Simulation summary

r²SCAN+rVV10 gives K₆AuCl₅ (C2/m) a distance to the next valence band of 0.75 eV. DFT-r2SCAN gives Be₃(AsO₄)₂·2H₂O (C2/c) a distance to the next valence band of 0.02 eV. DFT-r2SCAN predicts that FeSb4 (C2221) has a distance to the next valence band of 0.14 eV. DFT-r2SCAN predicts that švenekite (CaH₄As₂O₈) has a distance to the next valence band of 0.00 eV. r²SCAN+rVV10 predicts that Ca₂AlO₃Br (P4/nmm) has a distance to the next valence band of 0.00 eV. r²SCAN+rVV10 predicts that Cs₂LaInBr₆ (P2₁/c) has a distance to the next valence band of 0.00 eV. r²SCAN+rVV10 predicts that Cs₃PaS₈ (I-42m) has a distance to the next valence band of 0.22 eV. r²SCAN+rVV10 gives Fr₂Na₃Br₅ (C2/m) a distance to the next valence band of 0.05 eV. DFT-r2SCAN predicts that BaAsF₅ (Pbcm) has a distance to the next valence band of 0.00 eV. DFT-r2SCAN predicts that BaP8 (P-1) has a distance to the next valence band of 0.41 eV. r²SCAN+rVV10 gives CsBiZn₂Cl₈ (R-3) a distance to the next valence band of 0.00 eV. r²SCAN+rVV10 predicts that HgCd₃S₄ (Pmn2₁) has a distance to the next valence band of 0.00 eV.